Simulation summary

With DFT (PBEsol), we obtain for Mn3Cu (Pm-3m) (on the lattice of Mn3Pt) a mean distance to the nearest neighbour of 2.540 Å and a mean distance from the Cu site to its 12 nearest neighbours of 2.540 Å.
With r2SCAN+rVV10, we obtain for monoclinic Ba8PtO2 (C2/m) a formation energy of -1.20 eV per atom.
With r2SCAN+rVV10, we obtain for orthorhombic BaPoS3 (Pnma) a theoretical least direct gap with spin-orbit coupling of 1.82 eV.
With r2SCAN+rVV10, we obtain for triclinic C2H6BF4N5 (P-1) an electron effective mass of 4.50 electron masses.